Calculated properties

| Compound | System | Theory | Remark | Result |
|---|---|---|---|---|
| amorphous Si4O5N2 | N on O's site | HSE06 | this method failed its lab check in oxides; a learned potential made the glass; HSE06 spreads holes too much in silica; often metastable | σ[ε(+1/0)] over sites, level referenced to the VBM 0.84 eV |
| amorphous Si3N4 | silicon antisite on the nitrogen site | HSE06 | this method failed its lab check in oxides; a learned potential made the glass | σ[ε(+2/+1)] over sites, level referenced to the VBM 0.65 eV; σ[ε(+1/0)] over sites, level referenced to the VBM 0.63 eV; σ[ε(0/-1)] over sites, level referenced to the VBM 0.61 eV; σ[ε(+1/-1)] over sites, level referenced to the VBM 0.55 eV |
| amorphous SiNO (atomic ratio Si:N:O = 40:40:20) | missing nitrogen atom | HSE06 | this method failed its lab check in oxides; a learned potential made the glass | σ[ε(0/-1)] over sites, level referenced to the VBM 0.62 eV; σ[ε(+1/-1)] over sites, level referenced to the VBM 0.49 eV |
| amorphous WO (atomic ratio W:O = 25:75) | interstitial copper | HSE06 | this method failed its lab check; a learned potential made the glass | σ[ε(+2/+1)] over sites, level referenced to the VBM 0.26 eV |
| amorphous SnO (atomic ratio Sn:O = 33.3:66.7) | nitrogen atom occupying an oxygen site | HSE06 | this method failed its lab check; a learned potential made the glass | σ[ε(+1/0)] over sites, level referenced to the VBM 0.59 eV; σ[ε(0/-1)] over sites, level referenced to the VBM 0.22 eV; σ[ε(+1/-1)] over sites, level referenced to the VBM 0.35 eV |
| amorphous TeO (atomic ratio Te:O = 33.3:66.7) | zirconium atom occupying a tellurium site | HSE06 | this method failed its lab check; a learned potential made the glass; the carrier often lies away from the defect | σ[ε(+1/0)] over sites, level referenced to the VBM 0.08 eV; σ[ε(0/-1)] over sites, level referenced to the VBM 0.25 eV |
| amorphous TiO (atomic ratio Ti:O = 33.3:66.7) | niobium atom occupying a titanium site | HSE06 | this method failed its lab check; a learned potential made the glass; the carrier often lies away from the defect | σ[ε(+1/0)] over sites, level referenced to the VBM 0.20 eV |
| amorphous AlHfO (atomic ratio Al:Hf:O = 25:12.5:62.5) | aluminum self-interstitial | HSE06 | this method failed its lab check; a learned potential made the glass | σ[ε(+3/+2)] over sites, level referenced to the VBM 0.43 eV; σ[ε(+2/+1)] over sites, level referenced to the VBM 0.44 eV; σ[ε(+3/+1)] over sites, level referenced to the VBM 0.32 eV |
| amorphous LaAlO (atomic ratio La:Al:O = 20:20:60) | aluminum antisite on the lanthanum site | HSE06 | this method failed its lab check; a learned potential made the glass; the carrier often lies away from the defect | σ[ε(+1/0)] over sites, level referenced to the VBM 0.18 eV; σ[ε(0/-1)] over sites, level referenced to the VBM 0.35 eV |
| amorphous La2Si2O7 | V on La's site | HSE06 | this method failed its lab check; a learned potential made the glass | σ[ε(+2/+1)] over sites, level referenced to the VBM 0.70 eV; σ[ε(+1/0)] over sites, level referenced to the VBM 0.49 eV; σ[ε(0/-1)] over sites, level referenced to the VBM 0.40 eV |
| amorphous HfO (atomic ratio Hf:O = 33.3:66.7) | interstitial iron | HSE06 | this method failed its lab check; a learned potential made the glass | σ[ε(+3/+2)] over sites, level referenced to the VBM 0.29 eV; σ[ε(+2/+1)] over sites, level referenced to the VBM 0.19 eV; σ[ε(+1/0)] over sites, level referenced to the VBM 0.27 eV |
| amorphous SiO (atomic ratio Si:O = 33.3:66.7) | gallium atom occupying a silicon site | HSE06 | this method failed its lab check; a learned potential made the glass; HSE06 spreads holes too much in silica | σ[ε(0/-1)] over sites, level referenced to the VBM 0.19 eV |
| amorphous Al2O3 | Eu on Al's site | HSE06 | this method failed its lab check; a learned potential made the glass; the carrier often lies away from the defect | σ[ε(+1/0)] over sites, level referenced to the VBM 0.25 eV |